Calculations on Bi₂InTe₄ in R3̄m with G0W0 from r2SCAN yield a G0W0 band narrowing at the Fermi level (r2SCAN starting point) of -4 %, an occupied bandwidth from G₀W₀ on top of r²SCAN of 6.10 eV and a Fermi-level renormalisation factor Z from single-shot GW on r²SCAN of 0.724.